zinc orthotitanate (Zn<sub>2</sub>TiO<sub>4</sub>) (space group C2, No. 5) / DFT (r2SCAN) / energy separation ΔE to the next valence band 0.06 eV
Mg<sub>2</sub>Al<sub>2</sub>Se<sub>3</sub>Te<sub>2</sub> (space group P-3m1, No. 164) / PET-OMAD-S+D3(BJ) (machine-learned potential) / atomic volume 24 Å^3/atom
Cs<sub>6</sub>K<sub>3</sub>AlSb<sub>4</sub> (space group P6<sub>3</sub>/mmc, No. 194), at 300 kelvin / r2SCAN+rVV10 / phonon frequency below which 50% of the heat is carried for a grain size of 100 nm 26 cm⁻¹ / phonon frequency below which 90% of the heat is carried for a grain size of 100 nm 71 cm⁻¹
ordered MgS<sub>0.5</sub>Te<sub>0.5</sub> (space group P3m1, No. 156), (0001) in-plane biaxial strain of +2.25% / hybrid DFT (HSE06) / calculated minimum direct energy gap 2.467 eV / strain energy 6.564 meV per atom / mean in-plane stress σ<sub>∥</sub> (positive = tensile) 1.621 GPa
CaZrGeO<sub>5</sub> (space group P-1, No. 2), at 600 kelvin / DFT (r2SCAN) / phonon frequency below which 50% of the heat is carried for a grain size of 100 nm 114 cm⁻¹ / phonon frequency below which 90% of the heat is carried for a grain size of 100 nm 575 cm⁻¹
ordered TiIrSi<sub>0.25</sub>Ge<sub>0.75</sub> (space group Pm, No. 6) / DFT (r2SCAN) / formation energy -0.9 eV/atom
HfCoPdIn (space group F-43m), Cu substituting for Pd, 1 in 8 / DFT (PBEsol) / average DOS within approximately ±0.4 eV of the Fermi level 0.726 states/eV per atom / total spin magnetic moment of the cell 3.314 μB / maximum atom-resolved spin moment 0.832 μB
Na<sub>2</sub>LiNpI<sub>6</sub> (space group R3, No. 146) / r2SCAN+U / Np magnetic moment 3.86 μB
Zr<sub>10</sub>Ga<sub>6</sub>C (space group P-31m, No. 162) / DFT (r2SCAN) / mean Bader basin volume V<sub>Bader</sub> of Zr 16.5 Å3 / mean Bader basin volume V<sub>Bader</sub> of Ga 24.4 Å3 / mean Bader basin volume V<sub>Bader</sub> of C 15.2 Å3
amorphous Al71Hf16Zr7Y6 oxide / r2SCAN with HSE06's shift (remark: a learned potential made the glass) / calculated Tauc gap 5.74 eV / index of refraction (n) for 633 nm light 1.823
SrCu<sub>9</sub>Zn<sub>2</sub> (space group I4<sub>1</sub>/amd, No. 141) / DFT (r2SCAN) / shear modulus 43 GPa / Young's modulus (Y) 114 GPa
TiNiP (space group P-62m, No. 189) / DFT (r2SCAN) / net spin moment 0.1 Bohr magnetons per atom